DFT results

crystal  symmetry  functional  volume [Å³ per atom]
trigonal CdAgNaS2  P3m1, #156  HSE06  22.1